Computed values

CsKSn2Bi2 (space group P3m1, trigonal)
functional: r2SCAN+rVV10
CBM effective mass: 0.21 m0